Computed values

compound	space group	system	method	remark	energy relative to the Cmc21 order with 44% unlike pairs [meV/atom]
VSi2C3	Cmc2_1, #36	Cmc21 order with 56% unlike pairs	optB86b-vdW	doubtful: it includes the strain energy of another functional's geometry	50.22